First-principles data

tetragonal MoY2O6 in P4_2/mnm was studied in r2SCAN shifted to the HSE06 gap, where its refractive index at 589 nm (E ⊥ c) equals 2.30 and its refractive index for 589 nm light polarised parallel to the c-axis equals 2.35.